First-principles data

Formula & System & Method & HSE06 migration barrier of interstitial Cu along the lowest-energy path [eV] \\
\hline
cubic perovskite BaNbO$_3$ & ion: Cu, by: interstitial, directions: 1 & a search for hops corrected in HSE06 (with a learned potential, which alone relaxed some or all structures) & 0.794 \\